Pd₇AgGa₂ (I4/mmm) by DFT (r2SCAN) => ω_p 4.66 eV, root-mean-square Fermi velocity 5.84 ×10⁵ m/s, product of resistivity and mean free path 15.3 ×10⁻¹⁶ Ω m², minimum plasma frequency 4.15 eV, ω_p,max 4.90 eV, product of resistivity and electron mean free path along the most favourable axis 14.0 ×10⁻¹⁶ Ω m²
V₄MnRu₃ (P4/mmm) by r2SCAN with spin–orbit coupling => net spin magnetization 0.21 T